Simulation summary

Compound; Symmetry; Functional; Remark; Result
CaCu4Sn; F-43m, No. 216; PBEsol+D3(BJ); -; conventional cell volume (24 atoms) 347.4 Å³
LiCaH3; R-3c, No. 167; DFT (r2SCAN); -; "conventional cell volume (hexagonal axes) 291.6 Å³; number of formula units Z 6"
Ta2SiO7; Cccm, No. 66; r2SCAN+rVV10; -; "conventional cell volume (Z = 4) 572.0 Å³; volume per atom 14.30 Å³"
Sn2PtSe2S4; Cm, No. 8; HSE06+D3; -; "conventional cell volume 415.6 Å³; number of atoms in the cell 18"
HgBe2SSe2; P3m1, No. 156; hybrid DFT (HSE06); -; "conventional cell volume 118.0 Å³; number of atoms in the cell 6"
Hg8Cd7NiO16; C2/m, No. 12; hybrid DFT (HSE06); -; conventional cell volume (64 atoms) 1032 Å³
fcc nickel; -; DFT (r2SCAN); -; "conventional cell volume (4 atoms) 42.15 Å³; volume per atom 10.54 Å³"
TiGe3O8; P-4m2; DFT (r2SCAN); -; "conventional cell volume 259.1 Å³; number of atoms in the cell 12"
LaPS; Pnma, No. 62; DFT (r2SCAN); -; "conventional cell volume 560.6 Å³; number of formula units Z 8"
Al4CoNi; P2/m, No. 10; DFT (r2SCAN); -; "conventional cell volume 76.51 Å³; number of formula units Z 1"
GeSn2Se6; C2/m; r2SCAN+D3(BJ); -; "conventional cell volume 455.1 Å³; number of formula units Z 2"
Co3RuNi4Si4; Pm, No. 6; DFT (PBEsol); -; conventional cell volume (12 atoms) 130.2 Å³
NbWMo4; Cmmm; hybrid DFT (HSE06); -; "conventional cell volume 189.9 Å³; number of atoms in the cell 12"
HfTi3Ru2; Amm2, No. 38; MACE-MPA-0 (machine-learned potential); -; "conventional cell volume 192.5 Å³; number of atoms in the cell 12"
Mg8ZnN6; P63/mcm; hybrid DFT (HSE06); -; "conventional cell volume 371.4 Å³; number of formula units Z 2"
bismuth orthoniobate; Pbcn, No. 60; r2SCAN+rVV10; -; "conventional cell volume 336.7 Å³; number of formula units Z 4"
CdHgV2O6; P1, No. 1; DFT (PBEsol); -; "conventional cell volume 181.2 Å³; number of formula units Z 1"
ZrFe4Si2; P42/mnm, No. 136; PET-OMat-S (machine-learned potential); -; "conventional cell volume 176.6 Å³; number of formula units Z 2; volume per atom 12.61 Å³"
Mn6Zn2CN; P4/mmm, No. 123; DFT (r2SCAN); -; "conventional cell volume 125.8 Å³; number of atoms in the cell 10; volume per atom 12.58 Å³"
Sr2AuAsO6; C2/m, No. 12; MACE-MPA-0 (machine-learned potential); -; conventional cell volume (20 atoms) 276.9 Å³
KLa2Pt3As3; P-6m2; DFT (r2SCAN); -; conventional cell volume (Z = 1) 214.9 Å³
NaCl-type lanthanum monoselenide; -; rev-vdW-DF2; -; conventional cell volume (8 atoms) 227.3 Å³
Zr3PtS; Cmcm, No. 63; DFT (r2SCAN); -; "conventional cell volume (20 atoms) 396.2 Å³; volume per atom 19.81 Å³"
Mg5Ga3; Pnma, No. 62; DFT (r2SCAN); -; "conventional cell volume 623.0 Å³; number of formula units Z 4; volume per atom 19.47 Å³"
MgCdCo4O6; Cm, No. 8; DFT (PBEsol); not the ground state; "conventional cell volume 286.4 Å³; number of formula units Z 2"
1T-iron dichloride; P-3m1, No. 164; rev-vdW-DF2; -; "conventional cell volume (Z = 1) 60.76 Å³; volume per atom 20.25 Å³"
Ag2In2Te3Se; Pc, No. 7; DFT (PBEsol); -; "conventional cell volume (16 atoms) 500.9 Å³; volume per atom 31.30 Å³"
Fe8Al2Si; C2/m, No. 12; DFT (r2SCAN); -; conventional cell volume (Z = 2) 263.6 Å³
manganese(II) carbodiimide; P63/mmc, No. 194; DFT (PBEsol); not the ground state; "conventional cell volume 89.00 Å³; number of formula units Z 2"
Y2NiP; Amm2, No. 38; DFT (PBEsol); -; "conventional cell volume 156.7 Å³; number of formula units Z 2"
HfH2S2; C2/m, No. 12; r2SCAN+D3(BJ); -; "conventional cell volume 191.8 Å³; number of formula units Z 2"
bcc elemental tantalum; -; LAK; -; "conventional cell volume 37.98 Å³; number of atoms in the cell 2"